formula, space group, method, result
Ba1 O6 Os1 Sn1, "C2, no. 5", GGA-PBEsol, unit cell volume (Z = 2) 281.5 Å³
Cd8 O11 Rb6, "P21/c, no. 14", r²SCAN, conventional cell volume 947.0 Å³; number of atoms in the cell 50
fluorite-type SrCl2, Fm-3m, LDA, conventional cell volume (12 atoms) 314.2 Å³
Ba1 Ca1 Pb1, "Pnma, no. 62", r²SCAN, unit-cell volume 467.2 Å³; number of formula units Z 4
Cd1 Se2 Sn1, "P4/mmm, no. 123", MS-PBEl, unit cell volume 100.8 Å³; number of atoms in the cell 4; volume per atom 25.20 Å³
O2 Pb1 Pt1, "Imma, no. 74", r²SCAN, volume of the conventional unit cell (Z = 4) 246.7 Å³
Y2ScNi, Pnma, revTPSS, cell volume V (16 atoms) 379.8 Å³
ringwoodite (Mg2SiO4), -, r²SCAN+D4, unit cell volume (Z = 8) 520.2 Å³
N5 Sc3 Y2, "I4/mmm, no. 139", PET-MAD-S 1.6 (machine-learned potential), unit cell volume (Z = 2) 255.4 Å³; volume per atom 12.77 Å³
Ir1 Mn1 Ti2, "P4/mmm, no. 123", RPBE, unit-cell volume (4 atoms) 57.27 Å³
WSeTe, P-3m1, r²SCAN+D3(BJ), volume of the unit cell 274.6 Å³; number of atoms in the cell 12
K3 O12 S3 Yb1, "Cc, no. 9", r²SCAN, conventional cell volume (76 atoms) 1153 Å³
Co4 Pd1 Sc5, "P4/mmm, no. 123", r²SCAN, cell volume 155.4 Å³; number of formula units Z 1
Bi1 Na5 S4, "Immm, no. 71", r²SCAN+rVV10, volume of the conventional unit cell (Z = 2) 482.6 Å³; volume per atom 24.13 Å³
Pt2 Si1 Th1, "Cmcm, no. 63", r²SCAN, unit cell volume 311.4 Å³; number of formula units Z 4; volume per atom 19.46 Å³
Al7 N8 Sc1, "Cm, no. 8", GGA-PBEsol, cell volume 348.1 Å³; number of atoms in the cell 32; volume per atom 10.88 Å³